Simulation summary

Mg-Cu-Ga compound Mg4CuGa in I422; PBEsol; density of states within about 0.4 eV of the Fermi level 0.374 states/eV per atom
beta-Ca2SiO4, O interstitial (O_i), optimal growth conditions for forming the defect; r2SCAN with HSE06 band edges (remark: further charges may be stable); formation energy with Fermi level in mid gap 1.98 eV
Sc-Ir-In compound Sc3Ir2In in P4/mmm; r²SCAN; plasma frequency 3.75 eV; rms Fermi velocity 5.58 ×10⁵ m/s; resistivity times mean free path 20.8 ×10⁻¹⁶ Ω m²; lowest plasma frequency 3.37 eV; highest plasma frequency 4.40 eV; resistivity times mean free path along best axis 14.8 ×10⁻¹⁶ Ω m²
gamma-Ge3N4, conduction electrons; r2SCAN with spin–orbit coupling; Seebeck coefficient at 300 K (doping 1e+18 per cm³) -462 μV/K; Seebeck coefficient at 300 K (doping 1e+19 per cm³) -273 μV/K; Seebeck coefficient at 300 K (doping 1e+20 per cm³) -116 μV/K; Seebeck coefficient at 300 K (doping 1e+21 per cm³) -29 μV/K
RbZn2BO3Cl2 in R32; r²SCAN; powder d 0.42 pm/V; largest d with pump and harmonic polarised alike 0.61 pm/V; Miller ratio 0.155 pm/V
sodium calcium bismuth oxide Na3Ca2BiO6 in Fddd, temp. 300 K; r²SCAN; lattice thermal conductivity 3.9 W/(m K); isotopically pure lattice thermal conductivity 3.9 W/(m K); lattice thermal conductivity in 100 nm grains 2.5 W/(m K); lattice thermal diffusivity 1.5 mm²/s; isochoric heat capacity 2.61 MJ/(m³ K); heat capacity weighted anharmonic linewidth percent of frequency 2.1
lanthanum tin oxide La5Sn3O in I4/mcm, (001) facet, top layer LaSn2, then 2 La; r²SCAN; work function 3.4 eV
AgGe2SbTe4 in Fmm2; r2SCAN+rVV10; states at the Fermi level 0.008 per eV per atom
face-centered cubic Pd(111) deposited on trigonal HfS2(0001); r2SCAN+rVV10; shortest distance across 2.25 Å; interface dipole -0.04 eV
KPb2P5O15 in Pc; r²SCAN; energy of formation -2.2 eV/atom
Ce2ThO6 in I4/mmm; r²SCAN; volume 14 Å³/atom
lanthanum iron cobalt arsenide LaFeCoAs2 in I-4m2; r²SCAN; band centre from the Fermi level (filled shells, Co 3d) -2.35 eV; electrons per atom (filled shells, As 4s) 1.6; band centre from the Fermi level (filled shells, As 4s) -11.92 eV; electrons per atom (filled shells, As 4p) 3.8; band centre from the Fermi level (filled shells, As 4p) -4.10 eV